First-principles data

1. TiZn2GeN4 in No. 82: DFT-HSE06 calculated minimum direct energy gap 4.23 eV
2. Te in R-3: DFT (LDA) (remark: doubtful: it relaxed to a cell whose proportions differ from the given one's by over 8%) frequency of the lowest Γ-point optical mode (negative values denote imaginary frequencies) 66.44 cm^-1
3. C8H14N2O9Sr in No. 15: r²SCAN+rVV10 bulk modulus B_0 28 GPa
4. CsRbK2BeAs2 in R3m: TM calculated band gap 0.8 eV
5. Br2ICl in No. 12, +3% biaxial strain in (001), no Poisson relaxation: rVV10 (remark: doubtful: it relaxed to a cell whose proportions differ from the given one's by over 8%) frequency of the lowest Γ-point optical mode (negative values denote imaginary frequencies) 23.52 cm^-1
6. ordered ZnGeAs1.5P0.5 in No. 5, positive charge carriers (holes): HSE06 + SOC peak thermoelectric power factor per relaxation time at 300 K 8.4 ×10¹⁰ W/(m K² s), peak thermoelectric power factor per relaxation time at 600 K 30 ×10¹⁰ W/(m K² s), peak thermoelectric power factor per relaxation time at 900 K 60 ×10¹⁰ W/(m K² s)
7. Ag2BeSiTe4 in I-4: r²SCAN and r²SCAN+rVV10 (remark: signs depend on the cell's orientation) linear electro-optic coefficient r41 -4.84 pm/V, linear electro-optic coefficient r63 -4.38 pm/V, linear electro-optic coefficient r13 -1.20 pm/V, linear electro-optic coefficient r51 -1.03 pm/V
8. Co2MnTi in No. 123: DFT-PBEsol λ_ep (minority spin) 0.15, transport EPC parameter in the minority spin channel 0.16
9. ordered Ba1.5Ca0.5Sn in No. 72, neutral Ca vacancy (V_Ca), Ca-rich chemical potentials: DFT-r2SCAN defect formation energy without geometry optimisation 2.48 eV, variation of the total magnetic moment 0.0 μB
10. InPdPtY in No. 186, neutral Pt vacancy (V_Pt), 32-atom supercell, referenced to the pure elements: DFT-r2SCAN E_form 2.1 eV
11. Pd3RhLa2Ge4 in No. 115: DFT-r2SCAN V_zz at the La nucleus 2.59 ×10²¹ V/m², η_Q(La) 0.65, modulus of the lanthanum nuclear quadrupole coupling e²Qq/h 12.9 MHz, maximum lanthanum nuclear quadrupole resonance (NQR) frequency 2.64 MHz, V_zz at the Rh nucleus -2.63 ×10²¹ V/m², η_Q(Rh) 0.00
12. trigonal Ti6O (0001)/rhombohedral FeBO3 (0001) interface: r²SCAN+rVV10 with HSE06 band edges (remark: this method failed a lab check: a barrier's change between two metals on one substrate) electron injection barrier 0.986 eV, hole injection barrier 2.75 eV
13. RuNb4Ta4 in No. 12, (110) slab: DFT-r2SCAN surface formation energy 2.8 J/m²
14. monoclinic ZrO2, complex formed by Ga at the Zr position and Sc at the Zr position (Ga_Zr–Sc_Zr): PBE0 pairing energy for (Ga_Zr-Sc_Zr)^{2-} from Ga_Zr^{-} + Sc_Zr^{-} (isolated defects minus complex) -0.09 eV
15. Ta2AgS4 in No. 164: r²SCAN+rVV10 orbital-resolved DOS at E_F for Ag 4d (eV⁻¹ per Ag atom) 0.034, orbital-resolved DOS at E_F for Ta 5d (eV⁻¹ per Ta atom) 0.82, orbital-resolved DOS at E_F for S 3p (eV⁻¹ per S atom) 0.10
16. Sn3InBa4 in No. 25: DFT-r2SCAN orbital-resolved DOS at E_F for Ba 5d (eV⁻¹ per Ba atom) 0.39, orbital-resolved DOS at E_F for In 5s (eV⁻¹ per In atom) 0.015, orbital-resolved DOS at E_F for In 5p (eV⁻¹ per In atom) 0.98, orbital-resolved DOS at E_F for Sn 5s (eV⁻¹ per Sn atom) 0.009, orbital-resolved DOS at E_F for Sn 5p (eV⁻¹ per Sn atom) 0.18
17. Sc3GeC in No. 221: DFT-r2SCAN intraband plasma frequency 3.11 eV, Fermi velocity v_F (rms) 3.70 ×10⁵ m/s, interconnect figure of merit ρλ 19.2 ×10⁻¹⁶ Ω m²
18. Sc5Ge3 in P63/mcm, -1.5% biaxial strain in the (0001) plane: r²SCAN+SOC (remark: doubtful: the average over energy may be far from the value at the Fermi level itself, and can even change the other way) density of states within about 0.4 eV of the Fermi energy 0.550 states/eV per atom
19. Ho2Ni2Pb in Cmmm: DFT-r2SCAN shear modulus G 30.3 GPa, E 81.3 GPa, lateral contraction ratio ν 0.34, theoretical density 10.7 g/cm³, bulk modulus of elasticity 84.4 GPa, universal elastic anisotropy (A_U) 2.0
20. Sn2VS6 in No. 148: r²SCAN+D3(BJ) density of states within about 0.2 eV of the Fermi energy 0.361 states/eV per atom
21. Ti4C3Pb in No. 166: PET-OMAD-S (machine-learned potential) frequency of the lowest Γ-point optical mode (negative values denote imaginary frequencies) 55.67 cm^-1
22. RbPm(SeO4)2 in P-3: DFT-r2SCAN m_h* (ab plane) 7.4 m_0, c-axis hole effective mass 7.4 m_0
23. Tl4SiS4 in No. 9, gap: HSE06: r²SCAN with the gap of HSE06, with independent particles largest principal refractive index in the long-wavelength limit 2.71, effective single-oscillator energy 4.9 eV
24. N4H4 in No. 53: r²SCAN+rVV10 m_e* along a 1.1 m_0, c-axis electron effective mass 1.3 m_0, effective mass of electrons along the crystallographic b axis 2.0 m_0